First-principles data

Task: estimate the r2SCAN+U shifted to the HSE06 gap result for Ag$_{2}$F$_{7}$FeZn weberite.
Answer: zero-frequency electronic refractive index 1.64, electronic dielectric constant 2.69, index of refraction at 589 nm 1.68, zero-frequency electronic birefringence Δn(0) 0.021, birefringence Δn at 589 nm 0.032 and Abbe no. 16

Q: What does r2SCAN meta-GGA give for the 237Np Mössbauer spectrum of MnNpSe$_{3}$ in #63?
A: The δ(Np) relative to NpAl$_{2}$ is 9 mm/s.

Q: What does r2SCAN with HSE06 band edges give for the Al vacancy (V$_\text{Al}$) in Al$_{2}$O$_{4}$Zn spinel (in the growth that favours it most)?
A: The formation energy (charge +1, Fermi level at VBM) is 5.75 eV, the formation energy (charge -2, Fermi level at VBM) is 9.48 eV and the formation energy (charge -3, Fermi level at VBM) is 12.45 eV.

Q: What does r2SCAN meta-GGA give for Al$_{4}$Sr$_{5}$ in #12?
A: The color coordinate L* is 77, the CIELAB a* is 0.00, the CIELAB b* (+ yellow, − blue) is 7 and the C* is 7.

Task: estimate the HSE06 + spin-orbit coupling result for electrons in Ge2OF4 in Cc.
Answer: thermopower at 600 K for a doping level of 1e+18 cm⁻³ -667 μV/K, thermopower at 600 K for a doping level of 1e+19 cm⁻³ -469 μV/K, thermopower at 600 K for a doping level of 1e+20 cm⁻³ -272 μV/K and thermopower at 600 K for a doping level of 1e+21 cm⁻³ -93 μV/K

Q: What does r2SCAN+rVV10 give for hexagonal AlN(11$\bar{2}$0) covered by tetragonal Ti$_{2}$N(110) (remark: this method failed a lab check: work of separation)?
A: The W$_{sep}$ is 2.70 J/m^2.

Q: What does Boltzmann equation in r2SCAN+rVV10 give for CsGeTe$_{2}$ in #14 (temperature: 300)?
A: The mean phonon thermal conductivity κ$_{ph}$ at room temperature calculated using r2SCAN with van der Waals corrections is 0.67 W/(m K), the smallest eigenvalue of the κ$_{L}$ tensor at room temperature (r2SCAN-BTE) is 0.47 W/(m K), the anisotropy factor κ$_{lat}$(max)/κ$_{lat}$(min) at room temperature from the BTE with the r2SCAN meta-GGA is 2.00, the mean relative spectral width of the phonon modes at room temperature from Boltzmann transport theory at the r²SCAN level is 2.27 % and the relative coherence contribution to the lattice thermal conductivity at room temperature (BTE, r2SCAN) is 12.21 %.

Q: What does r2SCAN meta-GGA give for P$_{4}$Ti$_{7}$(20$\bar{1}$) surface in #12 (outermost layer a half layer of Ti, subsurface P)?
A: The outward relaxation of surface Ti atoms relative to the slab center is -0.15 Å.

Task: estimate the GLLB-SC result for Be$_{2}$CdSe$_{3}$ in #43.
Answer: effective mass of electrons 0.23 m0

Task: estimate the r2SCAN+rVV10 result for PbAmI4 in C2/m.
Answer: electric field gradient V$_{zz}$ at Pb 1.63 ×10²¹ V/m² and (V$_{xx}$ − V$_{yy}$)/V$_{zz}$ at the Pb site 0.35

Task: estimate the r2SCAN and r2SCAN+rVV10 result for GeS$_{7}$Sb$_{4}$ in #164 (remark: has imaginary modes).
Answer: electronic dielectric constant 17.2, RI 4.15, Δn 1.296, normal-incidence reflectance below the band gap 0.374, clamped-ion polarisability 57.0 Å³ per formula unit and max. polar LO freq. 282 1/cm

Q: What does r2SCAN meta-GGA give for CaGa$_{3}$ in #194?
A: The average Bader volume of Ca is 14.3 Å^3 and the average Bader volume of Ga is 22.7 Å^3.

Task: estimate the r2SCAN+rVV10 result for Ga(NH3)2Cl3 in C2/m.
Answer: number of 1s electrons per hydrogen atom in filled states 0.4, H 1s-band center vs. VBM (occupied states) -6.63 eV, number of 3p electrons per chlorine atom in filled states 5.5 and Cl 3p-band center vs. VBM (occupied states) -1.22 eV

Task: estimate the r2SCAN meta-GGA result for GaNb$_{5}$Si$_{2}$ in #140.
Answer: orbital-resolved DOS at E$_{F}$ for Nb 4d (eV⁻¹ per Nb atom) 0.87, orbital-resolved DOS at E$_{F}$ for Ga 4s (eV⁻¹ per Ga atom) 0.018, orbital-resolved DOS at E$_{F}$ for Ga 4p (eV⁻¹ per Ga atom) 0.17 and orbital-resolved DOS at E$_{F}$ for Si 3p (eV⁻¹ per Si atom) 0.12

Q: What does r2SCAN meta-GGA give for CsH$_{4}$N$_{2}$O$_{2}$P in #96?
A: The centre of the most intense infrared absorption band is 785 1/cm, the absolute infrared intensity of the most intense band is 567 km/mol, the summed IR intensity ΣI_IR is 4601 km/mol and the max. polar LO freq. is 3480 1/cm.

Task: estimate the r2SCAN meta-GGA result for Na2HoErS4 in P2/m.
Answer: electron DOS mass m$_{de}$ 1.3 m0, effective conduction band density of states (300 K) 3.6e+19 cm⁻³, ΔE to next CB 0.00 eV, hole mass 0.96 m0, hole DOS effective mass 1.9 m0 and effective density of states at the valence band edge at room temperature 6.6e+19 cm⁻³

Q: What does SOGGA give for ordered In$_{0.4}$Al$_{0.6}$P$_{0.6}$As$_{0.4}$(010) surface in #8 (8.1 Å film) (remark: doubtful: it includes the strain energy of another functional's geometry)?
A: The E$_{surf}$ is 0.76 J/m^2.

Task: estimate the G₀W₀@r2SCAN (with r2SCAN's spin-orbit coupling added) result for CdZnTe2 in I-42d.
Answer: calculated G0W0+SOC direct band gap 1.83 eV and calculated minimum direct gap minus fundamental gap from G0W0 with spin-orbit coupling 0.00 eV

Task: estimate the HSE06 + spin-orbit coupling result for Ba2Ca2BiSbS in I4mm.
Answer: 600 K thermoelectric power (TEP) without doping -24 μV/K and 900 K thermoelectric power (TEP) without doping -30 μV/K

Task: estimate the r2SCAN+U result for F$_{6}$MgNi$_{2}$ in #162.
Answer: enthalpy of formation -2.79 eV per atom

Q: What does r2SCAN+U give for the Mn–Ta antisite pair in Mn$_{4}$O$_{9}$Ta$_{2}$ in #165 (charge: 0)?
A: The formation energy of a pair of neighbouring anti-site defects is 1.48 eV.

Q: What does PBEsol+DMFT give for neutral interstitial Cr (Cr$_\text{i}$) in CrH$_{6}$K$_{2}$Na in #225 (30-atom cell)?
A: The largest lasting magnetic moment of any d shell in the paramagnetic regime is 4.411 Bohr magnetons and the largest instantaneous d-shell magnetic moment is 4.477 Bohr magnetons.

Q: What does r2SCAN meta-GGA give for Ca$_{3}$O$_{4}$Zn in #31?
A: The largest linear electro-optic coefficient is 3.26 pm/V, the max. electro-optic FOM (n³r) is 20.5 pm/V and the max. EO figure of merit n³r/ε$_{r}$ (ε$_{r}$ parallel to the field) is 1.42 pm/V.

Q: What does r2SCAN meta-GGA give for O$_{6}$PtScSr$_{2}$ in #225?
A: The energy width of the spin-wave spectrum is 115 meV.

Q: What does r2SCAN shifted to the HSE06 gap give for Ac$_{2}$AlKO$_{5}$ in #140?
A: The zero-frequency electronic refractive index is 1.87, the electronic dielectric constant is 3.50, the index of refraction at 589 nm is 1.90, the zero-frequency electronic birefringence Δn(0) is 0.052, the birefringence Δn at 589 nm is 0.057 and the Abbe no. is 46.

Task: estimate the r2SCAN+rVV10 result for CCa$_{2}$Mn$_{2}$Si$_{2}$ in #139.
Answer: maximum local spin magnetic moment μ$_{spin}$ within a sphere 2.85 Bohr magnetons and energy of the lowest competing magnetic order relative to the lowest altermagnetic order -177 meV per magnetic atom

Task: estimate the r2SCAN meta-GGA result for AlHSiSr in #156.
Answer: relative change in cell parameter a (%) for a relative volume change of 1% 0.21 and percentage change in lattice constant c for a volume change of 1% 0.59

Q: What does r2SCAN + spin-orbit coupling give for Cs4CaU3O12 in Im-3m?
A: The spin splitting ΔE$_{VB}$ is 0.00 meV, the valence-band spin-splitting coefficient α is 0.00 eV Å, the conduction band spin-splitting energy is 0.00 meV and the spin-splitting parameter α of the conduction band is 0.00 eV Å.

Q: What does r2SCAN meta-GGA give for a random alloy of Mg0.625Cr0.375S in Fm-3m?
A: The average Mg–S nearest-neighbor distance is 2.59 Å and the average Cr–S nearest-neighbor distance is 2.57 Å.

Task: estimate the r2SCAN meta-GGA result for Al$_{2}$MgRh$_{3}$(100) surface in #123 (outermost layer MgAl$_{2}$, subsurface 3 Rh and, on the other side, outermost layer 3 Rh, subsurface MgAl$_{2}$).
Answer: mean surface excess energy per unit area 2.67 J/m^2 and directionally averaged mean tensile surface stress f 0.5 N/m

Task: estimate the r2SCAN + spin-orbit coupling result for electrons in the conduction band of LuO$_{3}$Sc in #194.
Answer: peak τ-scaled power factor σS²/τ at room temperature 19 ×10¹⁰ W/(m K² s), peak τ-scaled power factor σS²/τ at 600 K 38 ×10¹⁰ W/(m K² s) and peak τ-scaled power factor σS²/τ at 900 K 57 ×10¹⁰ W/(m K² s)

Q: What does r2SCAN+rVV10 give for cubic La$_{2}$O$_{3}$(110) covered by orthorhombic CaH$_{2}$(011)?
A: The W$_{sep}$ is 1.37 J/m^2, the shortest nearest-neighbor distance across the interface is 2.27 Å and the dipole potential step across the interface is 1.67 eV.